First-principles data

At the rVV10 level, carbon bisulfide in P4₂/mnm shows a unit cell volume of 154.7 Å³, a number of formula units Z of 2 and a volume per atom of 25.79 Å³. According to optB86b-vdW, titanium(IV) fluoride in I4/mmm has a volume of the unit cell (Z = 2) of 123.8 Å³. At the r2SCAN meta-GGA level, AuNaSn in Pnma shows a cell volume of 279.0 Å³ and a number of formula units Z of 4. According to HSE12s, Ag₅Pt in Pmmm has a unit cell volume of 103.3 Å³, a number of atoms in the cell of 6 and a volume per atom of 17.22 Å³.